Computed values

- Sc$_{2}$ZrIn in P4/mmm, (001)-plane biaxial strain: +1%: r2SCAN lowest zone-center optical phonon frequency (negative if imaginary) 111.2 cm⁻¹
- Pb$_{2}$TcF$_{8}$ in C2/m: r2SCAN ΔE$_{f}$ -2.55 eV/atom
- KCrP$_{2}$Se$_{7}$ in C2: r2SCAN+rVV10 (remark: has imaginary modes) wavenumber of the most imaginary phonon mode -15 cm⁻¹, highest phonon frequency ω$_{max}$ 483 cm⁻¹, highest zone-centre LO frequency 479 cm⁻¹
- Sc(NH$_{3}$)Br$_{3}$ in P$\bar{1}$, mobile holes (h⁺): r2SCAN + SOC S (900 K, doping 1e+18 cm⁻³) 724 uV/K, S (900 K, doping 1e+19 cm⁻³) 526 uV/K, S (900 K, doping 1e+20 cm⁻³) 329 uV/K, S (900 K, doping 1e+21 cm⁻³) 144 uV/K
- (1 1 0)-oriented YSc$_{2}$InN$_{4}$ surface in Imma, d$_{slab}$ = 9.2 Å: HSE06 surface ionisation energy 4.24 eV
- Pd$_{3}$P$_{2}$S$_{8}$ in P$\bar{3}$m1: RPBE (remark: it relaxed far from the starting structure) calculated minimum vertical gap between the valence and conduction bands 1.82 eV
- CaTe2O5 in P21/c, N on O's site, site 4e at 0.2 0.52 0.85: r2SCAN with HSE06 band edges luminescence band width at room temperature for capture of an electron by the defect with charge 0 0.68 eV
- PdP$_{2}$O$_{6}$ in Pmna, mobile holes (h⁺): HSE06 + SOC (remark: The holes are so heavy that they may hop rather than move in bands, which the calculation assumes) S (300 K, doping 1e+18 cm⁻³) 781 uV/K, S (300 K, doping 1e+19 cm⁻³) 583 uV/K, S (300 K, doping 1e+20 cm⁻³) 384 uV/K, S (300 K, doping 1e+21 cm⁻³) 187 uV/K